Calculations on Ba2ZrO4 (No. 139) with r²SCAN+rVV10 yield a unit cell volume (Z = 6) of 708.5 Å³.
With r²SCAN+rVV10, we obtain for TiNiSi-type MnNiSi a unit cell volume (12 atoms) of 142.3 Å³.
With PET-OMat-S (machine-learned potential), we obtain for Nb4Pd9Pt3 (No. 8) a unit cell volume of 502.9 Å³ and a number of atoms in the cell of 32.
With DFT-PBEsol, we obtain for Na3LiBr4 (No. 221) a unit cell volume of 198.0 Å³ and a number of formula units Z of 1.
With DFT (r2SCAN), we obtain for MgIr4Zn8 (I4/mmm) a unit cell volume (Z = 2) of 401.7 Å³ and a volume per atom of 15.45 Å³.
Calculations on Lu6Sc5AlO18 (Cm) with r²SCAN0 yield a unit cell volume (Z = 2) of 750.6 Å³ and a volume per atom of 12.51 Å³.
With DFT-PBEsol, we obtain for CoO (R3m) a unit cell volume (hexagonal axes, 6 atoms) of 63.45 Å³.
Calculations on BaAg3Cd2 (No. 65) with DFT (r2SCAN) yield a unit cell volume of 289.8 Å³ and a number of formula units Z of 2.
With DFT (r2SCAN), we obtain for Ti2Nb2As3 (No. 199) a unit cell volume (28 atoms) of 469.0 Å³.
With DFT-PBEsol, we obtain for ordered K0.75Rb0.25Br (No. 65) a unit cell volume (16 atoms) of 582.0 Å³.
Calculations on ordered WSi1.5Ge0.5 (No. 38) with PET-MAD-S 1.6 (machine-learned potential) yield a unit cell volume (12 atoms) of 165.1 Å³ and a volume per atom of 13.76 Å³.
Calculations on RbAuCl3 (No. 139) with HSEsol yield a unit cell volume of 577.4 Å³ and a number of atoms in the cell of 20.
With DFT (r2SCAN), we obtain for PbS (No. 139) a unit cell volume of 106.3 Å³, a number of atoms in the cell of 4 and a volume per atom of 26.57 Å³.
Calculations on HfSe (No. 216) with DFT (r2SCAN) yield a unit cell volume (Z = 4) of 209.4 Å³.
Calculations on TiNiRuPt (No. 47) with DFT (r2SCAN) yield a unit cell volume (Z = 1) of 54.00 Å³.
With r²SCAN+rVV10, we obtain for ScSb (No. 194) a unit cell volume of 102.7 Å³ and a number of atoms in the cell of 4.
With SCAN, we obtain for Pt6PbAl (No. 123) a unit cell volume (8 atoms) of 123.7 Å³ and a volume per atom of 15.46 Å³.
Calculations on Pd2AgZn (P4/mmm) with SOGGA11 yield a unit cell volume of 63.17 Å³ and a number of atoms in the cell of 4.
Calculations on TiGe (No. 216) with PET-OMAD-S (machine-learned potential) yield a unit cell volume of 192.0 Å³, a number of formula units Z of 4 and a volume per atom of 24.00 Å³.
Calculations on ScTi2Zn2 (No. 12) with DFT (r2SCAN) yield a unit cell volume of 338.2 Å³ and a number of formula units Z of 4.
With PET-OMAD-S (machine-learned potential), we obtain for V2GaB (P63/mmc) a unit cell volume (8 atoms) of 97.76 Å³.
With DFT (r2SCAN), we obtain for NiMnO2 (Fd-3m) a unit cell volume (Z = 16) of 625.9 Å³.
Calculations on In3YAl2N6 (No. 8) with DFT-PBE yield a unit cell volume of 347.3 Å³ and a number of formula units Z of 2.
Calculations on YSc2InN (No. 123) with DFT-PBEsol yield a unit cell volume of 93.63 Å³ and a number of atoms in the cell of 5.